compound; space group; theory; result
Ag2Te3; Immm; r²SCAN+rVV10; "Drude plasma energy ħΩ_p 6.17 eV; rms band velocity at the Fermi level 12.6 ×10⁵ m/s; ρ·λ 16.9 ×10⁻¹⁶ Ω m²; lowest plasma frequency ωp 0.96 eV; maximum Drude plasma frequency 8.42 eV; ρλ product along the best axis 9.92 ×10⁻¹⁶ Ω m²"
PrOs4B4; P4_2/n; r2SCAN meta-GGA; "Drude plasma energy ħΩ_p 2.06 eV; rms band velocity at the Fermi level 1.68 ×10⁵ m/s; ρ·λ 21.2 ×10⁻¹⁶ Ω m²; lowest plasma frequency ωp 2.01 eV; maximum Drude plasma frequency 2.16 eV; ρλ product along the best axis 18.8 ×10⁻¹⁶ Ω m²"
YRh2Al5; Immm; r2SCAN meta-GGA; "Drude plasma energy ħΩ_p 4.77 eV; rms band velocity at the Fermi level 5.78 ×10⁵ m/s; ρ·λ 13.6 ×10⁻¹⁶ Ω m²; lowest plasma frequency ωp 4.03 eV; maximum Drude plasma frequency 5.33 eV; ρλ product along the best axis 11.0 ×10⁻¹⁶ Ω m²"
Ca2YRh4Sb3; P-4m2; r2SCAN meta-GGA; "Drude plasma energy ħΩ_p 2.59 eV; rms band velocity at the Fermi level 3.62 ×10⁵ m/s; ρ·λ 27.9 ×10⁻¹⁶ Ω m²; lowest plasma frequency ωp 2.45 eV; maximum Drude plasma frequency 2.85 eV; ρλ product along the best axis 24.6 ×10⁻¹⁶ Ω m²"
La2Pd2GeSb; P-6m2; r2SCAN meta-GGA; "Drude plasma energy ħΩ_p 3.09 eV; rms band velocity at the Fermi level 4.37 ×10⁵ m/s; ρ·λ 26.5 ×10⁻¹⁶ Ω m²; lowest plasma frequency ωp 1.17 eV; maximum Drude plasma frequency 3.70 eV; ρλ product along the best axis 19.3 ×10⁻¹⁶ Ω m²"
SrIn2GeSi; P3m1; r2SCAN meta-GGA; "Drude plasma energy ħΩ_p 1.50 eV; rms band velocity at the Fermi level 5.09 ×10⁵ m/s; ρ·λ 126 ×10⁻¹⁶ Ω m²; lowest plasma frequency ωp 1.17 eV; maximum Drude plasma frequency 1.63 eV; ρλ product along the best axis 113 ×10⁻¹⁶ Ω m²"
Y6Co2Ru; Immm; r2SCAN meta-GGA; "Drude plasma energy ħΩ_p 1.70 eV; rms band velocity at the Fermi level 1.91 ×10⁵ m/s; ρ·λ 35.2 ×10⁻¹⁶ Ω m²; lowest plasma frequency ωp 1.38 eV; maximum Drude plasma frequency 1.95 eV; ρλ product along the best axis 27.2 ×10⁻¹⁶ Ω m²"
Sc2NiRh5B2; P4/mbm; r2SCAN meta-GGA; "Drude plasma energy ħΩ_p 3.19 eV; rms band velocity at the Fermi level 3.33 ×10⁵ m/s; ρ·λ 18.2 ×10⁻¹⁶ Ω m²; lowest plasma frequency ωp 2.35 eV; maximum Drude plasma frequency 4.40 eV; ρλ product along the best axis 10.1 ×10⁻¹⁶ Ω m²"
Au2VBr6; C2/c; r²SCAN+U+rVV10; "Drude plasma energy ħΩ_p 0.67 eV; rms band velocity at the Fermi level 1.26 ×10⁵ m/s; ρ·λ 162 ×10⁻¹⁶ Ω m²; lowest plasma frequency ωp 0.15 eV; maximum Drude plasma frequency 1.13 eV; ρλ product along the best axis 61.7 ×10⁻¹⁶ Ω m²"
Mg2In6Sn; C2/m; r2SCAN meta-GGA; "Drude plasma energy ħΩ_p 6.66 eV; rms band velocity at the Fermi level 10.1 ×10⁵ m/s; ρ·λ 12.2 ×10⁻¹⁶ Ω m²; lowest plasma frequency ωp 5.86 eV; maximum Drude plasma frequency 7.63 eV; ρλ product along the best axis 9.84 ×10⁻¹⁶ Ω m²"
Ba4Au3Sn; Pmm2; r2SCAN meta-GGA; "Drude plasma energy ħΩ_p 2.61 eV; rms band velocity at the Fermi level 3.72 ×10⁵ m/s; ρ·λ 28.7 ×10⁻¹⁶ Ω m²; lowest plasma frequency ωp 1.48 eV; maximum Drude plasma frequency 3.22 eV; ρλ product along the best axis 19.5 ×10⁻¹⁶ Ω m²"
Sc4PdAg; F-43m; r2SCAN meta-GGA; "Drude plasma energy ħΩ_p 1.49 eV; rms band velocity at the Fermi level 1.31 ×10⁵ m/s; ρ·λ 33.5 ×10⁻¹⁶ Ω m²"